Computed values

With HSE06 hybrid DFT, we obtain for interstitial H in ordered AgAlSe0.5S1.5 [C2] a (−/+) transition level above the valence band of 1.86 eV and a (−/+) transition level below the conduction band of 1.05 eV.
With r²SCAN with HSE06 band edges, we obtain for N on O's site in AgZnPO4 [P21/c] (site 4e at 0.48 0.54 0.72) a (−/0) acceptor level above the valence band of 2.03 eV and a (−/0) acceptor level below the conduction band of 1.56 eV.
With r²SCAN+rVV10 with HSE06 band edges, we obtain for Li on the Sr site in In2Sr3P4 [Pnnm] (on the 4g position, fractional coordinates 0.29, 0.2, 0) a (−/0) acceptor level above the valence band of 0.02 eV and a (−/0) acceptor level below the conduction band of 1.31 eV.
With r²SCAN with HSE06 band edges, we obtain for a missing P atom in ordered ZnGeAs0.5P1.5 [C2] (2b position, fractional coordinates 0, 0.76, 0.5) (remark: further charges may be stable) a (−/0) acceptor level above the valence band of 0.79 eV and a (−/0) acceptor level below the conduction band of 1.01 eV.
With HSE06 hybrid DFT, we obtain for a missing In atom in GaInO3 [R-3] a (3−/−) transition level above the valence band of 1.98 eV and a (3−/−) transition level below the conduction band of 1.43 eV.
With r2SCAN meta-GGA, we obtain for Mo on In's site next to Zn on In's site in bixbyite In2O3 [Ia-3] a (+/2+) double donor level above the valence band of 1.47 eV.
With r²SCAN with HSE06 band edges, we obtain for interstitial H in wollastonite (calcium metasilicate) [P-1] a (−/+) transition level above the valence band of 4.46 eV and a (−/+) transition level below the conduction band of 2.20 eV.
With DD-RSH-CAM, we obtain for interstitial H in AcScF6 [R-3] a (−/+) transition level above the valence band of 9.57 eV and a (−/+) transition level below the conduction band of 3.84 eV.